wurtzite HgS was studied in r2SCAN+rVV10, where its shear modulus equals 13 GPa and its modulus of elasticity equals 37 GPa. Within r2SCAN with spin–orbit coupling, Ba6N3HCl2 [P-3m1] is found to have a r2SCAN+SOC band gap of 1.24 eV. Within r2SCAN+U, Mn3SiO4F2 [Pnma] is found to have a net magnetization of 0.00 μB/atom. Within DFT (r2SCAN), Ca2RbCs2F7 [I4/mmm] is found to have an average volume per atom of 19.8 Å³ per atom. ZrNbAlC [P63mc] was studied in DFT (r2SCAN), where its stiffness coefficient c11 equals 306 GPa, its stiffness coefficient c12 equals 79.8 GPa, its stiffness coefficient c13 equals 97.8 GPa, its stiffness coefficient c33 equals 265 GPa and its stiffness coefficient c44 equals 123 GPa. Ti4MoTe4 [I4/m] was studied in hybrid DFT (HSE06), where its maximum magnitude of the atomic-sphere moment μ(Ti) equals 0.92 Bohr magnetons. Within DFT (r2SCAN), Nb4InC2O [P-6m2] is found to have a density of states at the Fermi energy of 0.35 per eV per atom. Ni2TiZr [Amm2] was studied in DFT (r2SCAN), where its main component Vzz of the EFG tensor at Zr equals 4.74 ×10²¹ V/m², its electric field gradient asymmetry η at the zirconium nucleus equals 0.57, its magnitude of CQ(Zr) equals 20.2 MHz, its highest-frequency Zr NQR line equals 5.73 MHz, its main component Vzz of the EFG tensor at Ti equals -0.69 ×10²¹ V/m² and its electric field gradient asymmetry η at the titanium nucleus equals 0.82.